First-principles data

## orthorhombic Ge₂ZrTiO₆ [Amm2]
MACE-MPA-0 (machine-learned potential) results
unit cell volume (20 atoms): 276.7 Å³

## tetragonal NaBaN [P4/nmm]
r2SCAN results
unit cell volume: 114.5 Å³
number of atoms in the cell: 6
volume per atom: 19.09 Å³

## hexagonal OsB [P6₃/mmc]
r2SCAN results
unit cell volume: 41.56 Å³
number of atoms in the cell: 4
volume per atom: 10.39 Å³

## monoclinic Sr₃Pd₂Sn₃ [C2/m]
r2SCAN results
unit cell volume: 452.3 Å³
number of formula units Z: 2

## tetragonal Ge₂ZrSnO₆ [P4/mmm]
LAK results
unit cell volume (10 atoms): 138.3 Å³
volume per atom: 13.83 Å³

## rhombohedral Co₃SeSi₂S [R3m]
PET-OMat-S (machine-learned potential) results
unit cell volume (hexagonal axes, 21 atoms): 278.2 Å³

## rhombohedral YAl₃Ge₃ [R-3]
r2SCAN results
unit cell volume (hexagonal axes): 919.4 Å³
number of formula units Z: 6

## Mo2WAl [P4/mmm]
r2SCAN results
unit cell volume (Z = 1): 62.04 Å³
volume per atom: 15.51 Å³

## cubic La₄PoTe₃ [Pm-3m]
r2SCAN results
unit cell volume: 278.8 Å³
number of formula units Z: 1

## orthorhombic TiVGe₂ [Pmm2]
PET-OMAD-S (machine-learned potential) results
unit cell volume: 58.97 Å³
number of atoms in the cell: 4
volume per atom: 14.74 Å³

## tetragonal CsCo₂P₂ [I4/mmm]
SevenNet-0 (machine-learned potential) results
unit cell volume: 203.1 Å³
number of formula units Z: 2

## tetragonal Y₃Pd₂Cd [P4/mmm]
r2SCAN results
unit cell volume: 137.5 Å³
number of atoms in the cell: 6

## ScHF2 [P4/mmm]
PBE results
unit cell volume (Z = 1): 63.71 Å³

## hexagonal Th₅Bi₃ [P6₃/mcm]
r2SCAN+rVV10 results
unit cell volume (Z = 2): 508.2 Å³
volume per atom: 31.76 Å³

## monoclinic NiCoTe₃ [P2/m]
r2SCAN+rVV10 results
unit cell volume (Z = 16): 1750 Å³

## tetragonal LaIr₂In₂ [I4/mmm]
SOGGA results
unit cell volume (Z = 2): 213.9 Å³

## triclinic C₁₃H₁₄N₂O₅S [P-1]
r2SCAN+rVV10 results
unit cell volume (Z = 2): 674.8 Å³

## monoclinic GeBiSbTe₄ [C2/m]
PET-OMat-S (machine-learned potential) results
unit cell volume (28 atoms): 875.9 Å³
volume per atom: 31.28 Å³

## tetragonal CsLa₂ZnTe₄I [I4/mcm]
r2SCAN results
unit cell volume (Z = 4): 1291 Å³
volume per atom: 35.87 Å³

## tetragonal Rh₅Pt₂ [I4/mmm]
r2SCAN results
unit cell volume (14 atoms): 198.4 Å³

## hexagonal Pd₃Ag₃Sn₂ [P-6m2]
r2SCAN+rVV10 results
unit cell volume: 135.6 Å³
number of formula units Z: 1

## trigonal PbSi₅C₆ [P3m1]
GFN1-xTB (tight binding) results
unit cell volume (Z = 1): 145.8 Å³

## monoclinic Na₂Nb₄O₁₁ [Cm]
r2SCAN results
unit cell volume (Z = 2): 397.1 Å³

## orthorhombic LaSn [Cmcm]
PBEsol results
unit cell volume (8 atoms): 247.5 Å³
volume per atom: 30.94 Å³